Calculated properties

crystal  space group  functional  result
rock-salt CsF  Fm-3m  PET-OMAD-S (machine-learned potential)  conventional cell volume 210.2 Å³; number of atoms in the cell 8
Ta2Pt3Se8  Pbam  DFT (r2SCAN)  conventional cell volume 607.4 Å³; number of atoms in the cell 26
Ga2PtPd9  P4/mmm, no. 123  DFT (r2SCAN)  conventional cell volume 176.9 Å³; number of formula units Z 1
Sr2CuO2Br2  I4/mmm  DFT (r2SCAN)  conventional cell volume 284.5 Å³; number of formula units Z 2
WMoS2Te2  P-6m2  PBE+D3(BJ)  conventional cell volume 122.3 Å³; number of formula units Z 1
AlY3O6  Cmc21, no. 36  DFT (r2SCAN)  conventional cell volume 521.6 Å³; number of formula units Z 4
PbSbAsO6  P312, no. 149  DFT (PBEsol)  conventional cell volume (9 atoms) 123.7 Å³
KCO2H  Cmcm, no. 63  vdW-DF-cx  conventional cell volume 278.0 Å³; number of formula units Z 4
Nb5Ta4Ti2  P-1, no. 2  DFT (r2SCAN)  conventional cell volume 196.4 Å³; number of formula units Z 1
Al2In3As4Sb  R3m, no. 160  DFT (PBEsol)  conventional cell volume (hexagonal axes) 814.7 Å³; number of formula units Z 3; volume per atom 27.16 Å³
RhAg2TlF8  P2/m, no. 10  DFT (r2SCAN)  conventional cell volume 184.3 Å³; number of formula units Z 1
CdHg4SSe4  Imm2, no. 44  DFT (PBEsol)  conventional cell volume 562.6 Å³; number of formula units Z 2